Calculated properties

orthorhombic Hg3Be2Se4Te (Imm2); HISS+SOC; calculated electronic band gap: 0.86 eV
tetragonal RbAgF4 (rubidium silver fluoride) (I4/mcm); DFT-r2SCAN; calculated electronic band gap: 2.33 eV
zinc aluminate spinel (Fd-3m); PBE0; calculated electronic band gap: 6.72 eV
HCoOCl (P63mc), spins up-down-up-down; DFT-HSE06; calculated electronic band gap: 3.82 eV